| compound | space group | method | result |
|---|---|---|---|
| SnSi3 | Pmn21 | vdW-DF3-opt2 | unit-cell volume 189.2 Å³; number of formula units Z 2; volume per atom 23.65 Å³ |
| zinc-blende cadmium telluride | - | PBE | unit-cell volume (8 atoms) 290.0 Å³ |
| Cd4SeS3 | P-43m | PBE | unit-cell volume 216.2 Å³; number of formula units Z 1 |
| WScN3 | C2/c | r2SCAN | unit-cell volume (40 atoms) 558.8 Å³; volume per atom 13.97 Å³ |